DFT results

crystal  symmetry  functional  remark  result
AuLa  Pnma  RPBE  -  volume of the unit cell 230.7 Å³; number of formula units Z 4
InK2  P6/mmm  rMS-RPBEl  -  volume of the unit cell (3 atoms) 134.1 Å³; volume per atom 44.70 Å³
willemite-II Si3N4  -  DFT (PBEsol)  -  volume of the unit cell (28 atoms) 271.7 Å³
CuLiS2  Pnnm  MACE-MPA-0 (machine-learned potential)  -  volume of the unit cell 136.3 Å³; number of formula units Z 2
BaNa8O5  P-3m1  DFT (r2SCAN)  -  volume of the unit cell 208.7 Å³; number of atoms in the cell 14
As2SO6  C2/c  DFT (LDA)  -  volume of the unit cell (Z = 4) 431.4 Å³
BaWO4  P21/m  DFT (r2SCAN)  -  volume of the unit cell 179.4 Å³; number of atoms in the cell 12
SnCo2Mn  P4/mmm  hybrid DFT (HSE06)  doubtful  volume of the unit cell 58.03 Å³; number of formula units Z 1